DFT results

| Crystal | Symmetry | System | Method | Remark | Result | observed |
|---|---|---|---|---|---|---|
| MnAu₅In | Cm | - | DFT-r2SCAN | - | average volume per atom 17.9 Å³ per atom | - |
| TlUCl₅ | C2/c | - | r²SCAN+U | - | distance to the convex hull 32 meV atom⁻¹; ρ 4.25 g/cm³ | - |
| NiZr₂Te₄ | C2/m | - | DFT-r2SCAN | - | average volume per atom 25.3 Å³ per atom | - |
| CsCaICl₂ | P4/mmm | - | r²SCAN+rVV10 | - | n(Cs 5p) per atom summed over filled states 6.0; occupied Cs 5p band centre relative to the VBM -6.65 eV; n(I 5p) per atom summed over filled states 5.7; occupied I 5p band centre relative to the VBM -0.72 eV; n(Cl 3p) per atom summed over filled states 5.8; occupied Cl 3p band centre relative to the VBM -1.48 eV | - |
| Cu₆AuAl | P6̄m2 | - | DFT-r2SCAN | - | Fermi-level density of states g(EF) in the presence of SOC 0.26 per eV per atom | - |
| amorphous ZnO–Ga₂O₃–WO₃ (60.8 mol% ZnO, 17 mol% Ga₂O₃, 22.2 mol% WO₃) | - | - | DFT-r2SCAN | a learned potential made the glass | DC dielectric constant 12.855 | - |
| aluminum arsenide (AlAs) | - | migration of the phosphorus interstitial, singly positive | DFT-HSE06 | - | Em (3D) 0.79 eV | - |
| LaNiGeSi | Cmcm | - | DFT-r2SCAN | - | real dielectric function ε1(633 nm) 2.5; imaginary dielectric function ε2(633 nm) 18 | - |
| Ti₂CoPt | P4/mmm | - | DFT-r2SCAN | - | compression modulus 172 GPa | - |
| Be₂GeSiAs₄ | I4̄ | vacant arsenic site, under the most favorable growth conditions for the defect | r²SCAN with HSE06 band edges | - | formation energy at the VBM for charge state +1 2.28 eV; formation energy at the VBM for charge state 0 2.58 eV; formation energy at the VBM for charge state -1 3.47 eV | - |
| Gd₃Sn₇ | Cmmm | - | DFT-r2SCAN | - | magnetization M 0.00 Bohr magnetons per atom | - |
| Sb₃In/a-Al₂O₃ interface | - | - | r²SCAN with HSE06 band edges | a learned potential made the glass; doubtful | φBp 3.821 eV | - |
| CuW₂O₆ | P2₁/c | - | DFT-r2SCAN | - | ΔEf -1.98 eV/atom | - |
| Co2Pt | P-3m1 | +2% biaxial strain in the (0001) plane, other dimensions held | PBEsol+SOC | - | magnetization M 1.24 Bohr magnetons per atom | - |
| YTiRu2 | P4/mmm | - | DFT-r2SCAN | - | Y 4d PDOS at EF (states/eV/Y atom) 0.30; Ti 3d PDOS at EF (states/eV/Ti atom) 0.31; Ru 4d PDOS at EF (states/eV/Ru atom) 0.29 | - |
| scandium(III) sulfide (Sc₂S₃) | Fddd | - | GW (G0W0@r²SCAN) | - | calculated minimum direct band gap 2.53 eV; QP weight at the VBM 0.76; quasiparticle renormalization factor Z at the CBM 0.76 | band gap = 2.8 eV |
| Ca₄Sb₂S | I4̄2d | - | DFT-HSE06 | - | calculated minimum direct band gap 1.76 eV; bandgap calculated with spin–orbit coupling (SOC) 1.59 eV; calculated spin-orbit-corrected direct band-gap energy 1.59 eV | - |
| BaB₂Te₂S₆ | P1̄ | - | r²SCAN+rVV10 | - | occupied Te 5p band centre relative to the VBM -3.34 eV; n(S 3p) per atom summed over filled states 4.5; occupied S 3p band centre relative to the VBM -2.98 eV | - |
| ZnBeSe₂ | Pna2₁ | - | r²SCAN+rVV10 | - | average volume per atom 19.6 Å³ per atom | - |
| Nd₂MoO₆ | I4₁/acd | - | DFT-r2SCAN | - | low-frequency dielectric constant 13.9 | - |
| Cs4BaV6O18 | R3c | - | r²SCAN+U | - | elastic shear modulus 16 GPa; tensile modulus 42 GPa | - |
| CaBeF4 | I41/amd | - | DFT-HSE06 | - | calculated minimum direct band gap 10.37 eV; bandgap calculated with spin–orbit coupling (SOC) 10.37 eV | - |
| Cs₂Pd₃Se₄ | Fmmm | - | r²SCAN with spin–orbit coupling | The undoped crystal's own electrons and holes change the coefficient by 10 μV/K or more up to 10¹⁸ per cm³ at 900 K, and the second set's often at heavier doping and lower temperature too. Those values hang on the gap, and on giving electrons and holes the same relaxation time. r2SCAN usually makes a gap too narrow. HSE06 gives these bands a gap of 1.80 eV | electrical conductivity per relaxation time σ/τ of the undoped material at 600 K 0.00013 ×10¹⁸ per Ω m s; electrical conductivity per relaxation time σ/τ of the undoped material at 900 K 0.010 ×10¹⁸ per Ω m s | - |
| Mn₂CrAl | Fm3̄m | - | DFT-r2SCAN | - | unscreened Drude plasma frequency ħω_p 3.97 eV; lowest plasmon energy 15.45 eV; absorptance averaged over the solar spectrum in the opaque limit 49 %; light transmittance τv of a 10 nm layer 38 %; mean ε2 over 800–2500 nm (interband only, no Drude term) 23 | - |